Computed values

MEAM (force field) run on MnFe2Ni5 (Cmmm) finished: volume of the conventional unit cell (16 atoms) = 182.6 Å³, volume per atom = 11.41 Å³
r2SCAN+rVV10 run on orthorhombic LaTiO3 (Pnma) finished: conventional cell volume = 246.2 Å³, number of formula units Z = 4